Simulation summary

compound & symmetry & theory & result \\
\hline
monoclinic AuCsSe3 & C2/c, #15 & hybrid DFT (HSE06) & unit cell volume (Z = 4) 699.0 Å³ \\
tetragonal Ru3Nb & I4/mmm, #139 & SevenNet-l3i5 (machine-learned potential) & volume of the conventional unit cell (8 atoms) 119.9 Å³ \\
trigonal AlGaP2 & P3m1, #156 & PET-MAD-S 1.6 (machine-learned potential) & cell volume V 326.8 Å³; number of formula units Z 4; volume per atom 20.43 Å³ \\
HfN & P63/mmc & DFT (r2SCAN) & unit cell volume 46.03 Å³; number of atoms in the cell 4 \\
trigonal Cd6SSe5 & P3m1, #156 & Stillinger-Weber (force field) & conventional cell volume (Z = 1) 326.3 Å³ \\
orthorhombic Ga2Pd2Ca3 & Pbcm, #57 & DFT (r2SCAN) & cell volume V (28 atoms) 632.0 Å³ \\
tetragonal Co2CaSi2 & I4/mmm, #139 & TM & unit cell volume (Z = 2) 145.2 Å³ \\
rutile-type vanadium(II) fluoride & - & r2SCAN+rVV10 & unit cell volume (Z = 2) 73.44 Å³ \\